At the PET-OMat-S (machine-learned potential) level, Li1 Na1 Nb2 Te4 [P-3m1] shows a cell volume V of 196.7 Å³ and a number of formula units Z of 1.

According to r2SCAN meta-GGA, In1 N1 [F-43m] has a volume of the unit cell (8 atoms) of 124.9 Å³ and a volume per atom of 15.62 Å³.

According to DFT (PBEsol), Cd4 Ni1 [Im-3m] (remark: doubtful) has a unit-cell volume (Z = 2) of 213.5 Å³.

According to r2SCAN meta-GGA, Ag3 Au1 S2 [R32] has a unit-cell volume (hexagonal axes) of 427.7 Å³ and a number of formula units Z of 3.